Computed values

With HSE06+SOC, we obtain for p-type conduction in Ba3MoO6 (P21/c) (remark: The holes are so heavy that they may hop rather than move in bands, which the calculation assumes) a Seebeck coefficient at 900 K (doping 1e+18 per cm³) of 832 μV/K, a Seebeck coefficient at 900 K (doping 1e+19 per cm³) of 634 μV/K, a Seebeck coefficient at 900 K (doping 1e+20 per cm³) of 436 μV/K and a Seebeck coefficient at 900 K (doping 1e+21 per cm³) of 237 μV/K. Calculations on electrons in SrGe3S4 (Pm) with HSE06+SOC yield a Seebeck coefficient at 900 K (doping 1e+18 per cm³) of -527 μV/K, a Seebeck coefficient at 900 K (doping 1e+19 per cm³) of -331 μV/K and a Seebeck coefficient at 900 K (doping 1e+20 per cm³) of -140 μV/K.